DFT results

## cubic Na10CaSn12 (space group I-43m, cubic)
r²SCAN results
first-neighbor distance r(Sn–Sn): 2.89 Å
shortest Na–Sn distance: 3.22 Å
shortest Ca–Sn distance: 3.44 Å

## beta-dibarium titanate
r²SCAN results
shortest Ti–O distance: 1.79 Å
shortest Ba–O distance: 2.55 Å

## Ba11InSb9 (space group Iba2)
r2SCAN+rVV10 results
first-neighbor distance r(Sb–Sb): 2.85 Å
shortest In–Sb distance: 2.97 Å
shortest Ba–Sb distance: 3.32 Å

## monoclinic dibismuth trisulfate (Bi2(SO4)3) (space group P2_1/c, monoclinic)
r²SCAN results
shortest S–O distance: 1.47 Å
shortest Bi–O distance: 2.27 Å

## tetragonal DyCoGa5 (space group P4/mmm, tetragonal)
r²SCAN results
shortest Co–Ga distance: 2.44 Å
shortest Dy–Ga distance: 2.95 Å

## tetragonal Sc5Ru4Cu (space group P4/mmm, tetragonal)
r²SCAN results
shortest Sc–Ru distance: 2.69 Å
shortest Sc–Cu distance: 2.83 Å

## trigonal KPbAsCl6 (space group P312, trigonal)
r2SCAN+rVV10 results
shortest As–Cl distance: 2.51 Å
shortest Pb–Cl distance: 2.88 Å
shortest K–Cl distance: 3.09 Å

## Tl3CeBi3Se8 (space group R-3m)
r2SCAN+rVV10 results
shortest Ce–Se distance: 2.88 Å
shortest Bi–Se distance: 2.94 Å
shortest Tl–Se distance: 3.23 Å

## orthorhombic Mn2PuSe4 (space group Cmcm, orthorhombic)
r²SCAN results
shortest Mn–Se distance: 2.56 Å
shortest Pu–Se distance: 2.89 Å

## monoclinic Y2RhZn2 (space group C2/c, monoclinic)
r²SCAN results
shortest Rh–Zn distance: 2.59 Å
shortest Y–Rh distance: 2.89 Å

## orthorhombic FrAgUSe3 (space group Cmcm, orthorhombic)
r2SCAN+rVV10 results
shortest Ag–Se distance: 2.59 Å
shortest U–Se distance: 2.87 Å
shortest Fr–Se distance: 3.68 Å

## orthorhombic Sc2InN (space group Cmcm, orthorhombic)
r²SCAN results
shortest Sc–N distance: 2.23 Å
first-neighbor distance r(In–In): 2.82 Å

## gallosilicate bromide sodalite (Na4Ga3Si3O12Br)
r²SCAN results
shortest Si–O distance: 1.63 Å
shortest Ga–O distance: 1.82 Å
shortest Na–O distance: 2.30 Å
shortest Na–Br distance: 2.82 Å

## triclinic C8H6Br4 (space group P-1, triclinic)
r2SCAN+rVV10 results
shortest C–H distance: 1.08 Å
first-neighbor distance r(C–C): 1.38 Å
shortest C–Br distance: 1.89 Å

## cubic Y3Fe4Si4 (space group I-43m, cubic)
r²SCAN results
shortest Fe–Si distance: 2.25 Å
shortest Y–Si distance: 2.96 Å

## Rb6I2BrCl2 (space group C2/m)
r2SCAN+rVV10 results
shortest Rb–Cl distance: 3.30 Å
shortest Rb–Br distance: 3.41 Å
shortest Rb–I distance: 3.59 Å

## tetragonal Ca4AgAu3 (space group I4/mmm, tetragonal)
r²SCAN results
shortest Ca–Au distance: 3.09 Å
shortest Ca–Ag distance: 3.15 Å

## Y2Ni2Ir2P3 (space group I-4m2)
r²SCAN results
shortest Ni–P distance: 2.16 Å
shortest Ir–P distance: 2.44 Å
shortest Y–P distance: 2.94 Å

## tetragonal CeBi2O4Cl (space group P4/mmm, tetragonal)
r2SCAN+U results
shortest Bi–O distance: 2.25 Å
shortest Ce–O distance: 2.46 Å
shortest Bi–Cl distance: 3.40 Å

## rhombohedral Cs3PbCe3Te8 (space group R-3m, rhombohedral)
r2SCAN+rVV10 results
shortest Ce–Te distance: 3.10 Å
shortest Pb–Te distance: 3.26 Å
shortest Cs–Te distance: 3.79 Å

## rhombohedral Nb3VSe8 (space group R-3m, rhombohedral)
r2SCAN+rVV10 results
shortest V–Se distance: 2.55 Å
shortest Nb–Se distance: 2.59 Å

## tetragonal ordered Mg2In0.5Ga0.5 (space group P4/mmm, tetragonal)
r²SCAN results
shortest Mg–Ga distance: 2.79 Å
shortest Mg–In distance: 2.95 Å

## Mn2ZnGa (space group I4/mmm)
r²SCAN results
shortest Mn–Ga distance: 2.68 Å
shortest Mn–Zn distance: 2.68 Å

## orthorhombic ScNbB4 (space group Immm, orthorhombic)
r²SCAN results
first-neighbor distance r(B–B): 1.77 Å
shortest Sc–B distance: 2.46 Å
shortest Nb–B distance: 2.47 Å

## tetragonal VWPt14 (space group P4/mmm, tetragonal)
r²SCAN results
first-neighbor distance r(Pt–Pt): 2.73 Å
shortest V–Pt distance: 2.73 Å
shortest W–Pt distance: 2.73 Å

## monoclinic strontium manganese diphosphate (SrMnP2O7) (space group P2_1/c, monoclinic)
r2SCAN+U results
shortest P–O distance: 1.51 Å
shortest Mn–O distance: 2.07 Å
shortest Sr–O distance: 2.56 Å

## triclinic C17H20O2 (space group P-1, triclinic)
r2SCAN+rVV10 results
shortest C–H distance: 1.08 Å
shortest C–O distance: 1.21 Å
first-neighbor distance r(C–C): 1.36 Å

## monoclinic Sc4GeBiTe2 (space group P2/m, monoclinic)
r2SCAN+rVV10 results
shortest Sc–Ge distance: 2.73 Å
shortest Sc–Bi distance: 2.90 Å
shortest Sc–Te distance: 2.92 Å

## cubic Ba2InOsO6 (space group Fm-3m, cubic)
r²SCAN results
shortest Os–O distance: 1.97 Å
shortest In–O distance: 2.15 Å
shortest Ba–O distance: 2.91 Å

## rhombohedral KPuS2 (space group R-3m, rhombohedral)
r2SCAN+rVV10 results
shortest Pu–S distance: 2.82 Å
shortest K–S distance: 3.20 Å

## tetragonal ordered LaCu2In0.5Ga1.5 (space group P-4m2, tetragonal)
r²SCAN results
shortest Cu–Ga distance: 2.44 Å
shortest Cu–In distance: 2.61 Å
shortest La–Cu distance: 3.24 Å

## orthorhombic EuNiGe2 (space group Cmcm, orthorhombic)
r²SCAN results
shortest Ni–Ge distance: 2.33 Å
shortest Eu–Ge distance: 3.17 Å